We ran r2SCAN with HSE06 band edges on a S_In center in InAuS (P2_1/c, No. 14) (at the allowed chemical potentials that minimize its formation energy) and found that its formation energy with Fermi level at valence band top (charge +3) is 2.67 eV, its formation energy with Fermi level at valence band top (charge +2) is 2.47 eV, its formation energy with Fermi level at valence band top (charge +1) is 2.34 eV, its formation energy with Fermi level at valence band top (charge 0) is 3.03 eV, its formation energy with Fermi level at valence band top (charge -1) is 3.79 eV and its formation energy with Fermi level at valence band top (charge -2) is 5.32 eV.